{"compound": "trigonal barium calcium oxide (BaCa2O3)", "space_group": "P-3m1", "method": "r²SCAN", "bulk modulus B [GPa]": 98}
{"compound": "CsKBa2Sb2", "space_group": "P-3m1", "system": "1 + 1 superlattice", "method": "GGA-PBEsol", "bulk modulus B [GPa]": 23}
{"compound": "tetragonal Rb2TaSBr5", "space_group": "I4mm", "method": "r2SCAN+rVV10", "bulk modulus B [GPa]": 18}
{"compound": "barite-type BaCrO4", "method": "r²SCAN", "bulk modulus B [GPa]": 54, "measured": "bulk modulus = 53 GPa"}
{"compound": "hexagonal intermetallic LaCo2Cu3", "space_group": "P6/mmm", "method": "r²SCAN", "bulk modulus B [GPa]": 114}
{"compound": "rhombohedral nickel aluminum telluride (NiAl2Te4)", "space_group": "R-3m", "method": "r2SCAN+rVV10", "bulk modulus B [GPa]": 31}
{"compound": "rhombohedral MgTeO3·6H2O", "space_group": "R3", "method": "r2SCAN+rVV10", "bulk modulus B [GPa]": 37}
{"compound": "tetragonal barium cerium tantalum nitride (Ba2CeTa2N6)", "space_group": "I4/mmm", "method": "r²SCAN", "bulk modulus B [GPa]": 134}